GeIr2O6 (space group P42/mnm, no. 136) by r2SCAN -> net magnetic moment 0.00 μB per atom
FePtNi intermetallic (space group P-6m2, no. 187) by r2SCAN -> net magnetic moment 1.38 μB per atom
manganese iron silicide (MnFeSi) (space group Pnma, no. 62) by r2SCAN -> net magnetic moment 1.68 μB per atom
K2PuS4Sb (space group P2/m, no. 10) by r2SCAN+rVV10 -> net magnetic moment 0.00 μB per atom
Ca3Cs23F48GdNi4 (space group Cm, no. 8) by r2SCAN+U (remark: the magnetic order is undecided) -> net magnetic moment 0.09 μB per atom
calcium iron oxide (Ca4Fe9O17) (space group P1, no. 1) by r2SCAN+U -> net magnetic moment 0.00 μB per atom
potassium manganese fluoride (K4Mn3F12) (space group I41/amd, no. 141) by r2SCAN+U -> net magnetic moment 0.00 μB per atom
Gd5In3 intermetallic (space group I4/mcm, no. 140) by r2SCAN -> net magnetic moment 0.00 μB per atom
lithium magnesium indium telluride (LiMg2InTe4) (space group I-42m, no. 121) by HSE06 -> net magnetic moment 0.00 μB per atom
Fe3Rh12Al intermetallic (space group P4/mmm, no. 123) by r2SCAN -> net magnetic moment 0.26 μB per atom
PPr2Si (space group Cmcm, no. 63) by r2SCAN (remark: 4f moments left out) -> net magnetic moment 0.00 μB per atom
AlNaO6TaTi (space group R3, no. 146) by WC -> net magnetic moment 0.10 μB per atom